First-principles data

## HfZrO4(010) slab (Pmmn), 7.2 Å thin film
HSE06@PBE results
surface electron affinity: 1.7 eV

## PtSnS (Pca2_1), temperature: 300
Boltzmann equation in PET-MAD, on a structure that the potential relaxed and DFT didn't results
mean lattice thermal conductivity at 300 K by the Boltzmann equation in a learned potential: 16.02 W/(m K)
lattice thermal conductivity in its best direction at 300 K by the Boltzmann equation in a learned potential: 17.14 W/(m K)
lattice thermal conductivity in its worst direction at 300 K by the Boltzmann equation in a learned potential: 13.96 W/(m K)
ratio of the best direction's lattice thermal conductivity to the worst's at 300 K by the Boltzmann equation in a learned potential: 1.23
mean lattice thermal conductivity with one isotope of each element at 300 K by the Boltzmann equation in a learned potential: 16.70 W/(m K)
mean width of the phonons, as a share of their frequency, at 300 K by the Boltzmann equation in a learned potential: 0.3 %

## GaAs–AlAs alloy (35% AlAs) doped with Zn to 10^18.4 cm⁻³, grown at 800 °C, anion share 0.6 and a hydrogen partial pressure of 10^−1 bar, with a post-growth anneal at 400 °C
r2SCAN results
remark: in holes, at the solubility limit
log10 of the doping limit per cm³: 20.41

## TiWSi (P3m1)
DFT-r2SCAN results
resistivity times mean free path, ρλ (in the basal plane): 26.96 10⁻¹⁶ Ω m²
resistivity times mean free path, ρλ (along c): 45.86 10⁻¹⁶ Ω m²

## PdSi2Se5 (Pm)
optB86b-vdW results
volume: 25 Å³ per atom

## SbSeI (R-3m)
rev-vdW-DF2 results
density: 5.45 g/cm³
energy above competing phases: 31 meV/atom
observed: SbSeI (Pnma): density = 5.8 g/cm³ (single crystal)

## KNaPb2O3 (C2)
r2SCAN with spin-orbit coupling results
spin splitting at the valence edge in r2SCAN: 10 meV
Rashba coefficient of the valence edge in r2SCAN: 0.39 eV Å
share of the valence edge's spins on one axis in r2SCAN: 60 %
overall share of the valence edge's spins on one axis in r2SCAN: 60 %
spin splitting at the conduction edge in r2SCAN: 176 meV

## HgCdSeTe (Pmm2)
DFT-PBEsol results
remark: without LO-TO splitting
top optical phonon: 171 cm⁻¹